When BaCdMgTe3 [Cmcm] is calculated with r²SCAN, the cell volume (24 atoms) is 792.6 Å³.
We ran PBE+D3 on orthorhombic Ga3P2As [Imm2] and found that its cell volume is 257.3 Å³ and its number of formula units Z is 2.
When AlB2-type BaGa2 [P6/mmm] is calculated with PBE, the cell volume is 88.44 Å³ and the number of formula units Z is 1.
When trigonal FrCu3S2 [P-3m1] is calculated with r²SCAN, the cell volume is 169.5 Å³ and the number of formula units Z is 1.
We ran HSE06 on monoclinic Pb3SiCl2 [C2/m] and found that its cell volume is 373.1 Å³ and its number of formula units Z is 2.
We ran PET-OMAD-S (machine-learned potential) on VZnGa2 [I-4m2] and found that its cell volume (8 atoms) is 112.3 Å³.
When trigonal ordered Sn0.5Ge0.25Si0.25 [P3m1] is calculated with PBEsol, the cell volume (8 atoms) is 221.3 Å³.
We ran SevenNet-0 (machine-learned potential) on rhombohedral HfNbVMoO6 [R3] and found that its cell volume (hexagonal axes) is 365.0 Å³, its number of formula units Z is 3 and its volume per atom is 12.17 Å³.
When tetragonal Mo2NbGe2 [P4/mbm] is calculated with PBEsol, the cell volume (Z = 2) is 154.8 Å³.
When trigonal GaAl2PAs2 [P3m1] is calculated with rSCAN, the cell volume (6 atoms) is 132.4 Å³.
We ran N12 on monoclinic Hg2Al7InSb8Te2 [Pm] and found that its cell volume is 607.0 Å³, its number of atoms in the cell is 20 and its volume per atom is 30.35 Å³.
When monoclinic Tl5Ce2F12 [C2/m] is calculated with r²SCAN+U, the cell volume (38 atoms) is 753.2 Å³.
When cubic silicon tetrafluoride (SiF4) [I-43m] is calculated with vdW-DF-cx, the cell volume is 162.1 Å³ and the number of formula units Z is 2.
When rhombohedral K2BaSnI6 [R3] is calculated with PBEsol, the cell volume (hexagonal axes) is 1414 Å³, the number of atoms in the cell is 30 and the volume per atom is 47.12 Å³.
When HgZnTe2 [P-4m2] is calculated with MACE-MPA-0 (machine-learned potential), the cell volume is 266.1 Å³ and the number of formula units Z is 2.
We ran BLYP+D3 on tetragonal KBa2PO [P4/mmm] and found that its cell volume (5 atoms) is 146.9 Å³.
We ran r²SCAN on cubic Sr2ScAsO6 [Fm-3m] and found that its cell volume is 476.8 Å³ and its number of atoms in the cell is 40.
When K2Mg5AlPb2 [I4/mmm] is calculated with r²SCAN, the cell volume is 571.0 Å³, the number of formula units Z is 2 and the volume per atom is 28.55 Å³.
We ran HSE06 on monoclinic AuCrS4 [P2/m] and found that its cell volume is 117.4 Å³ and its number of atoms in the cell is 6.
When MgNi2AuN [P4/mmm] is calculated with AM05, the cell volume (Z = 1) is 59.16 Å³ and the volume per atom is 11.83 Å³.
When orthorhombic CoNiCuAl3 [Amm2] is calculated with MACE-MPA-0 (machine-learned potential), the cell volume is 150.0 Å³ and the number of formula units Z is 2.
We ran TPSS on rock-salt barium oxide and found that its cell volume is 170.4 Å³ and its number of formula units Z is 4.
When tetragonal MgCoAu2B [P4/mmm] is calculated with HSE06, the cell volume is 75.06 Å³ and the number of formula units Z is 1.
We ran PET-OMAD-S (machine-learned potential) on hexagonal Hf2In [P6_3/mmc] and found that its cell volume (6 atoms) is 126.4 Å³ and its volume per atom is 21.07 Å³.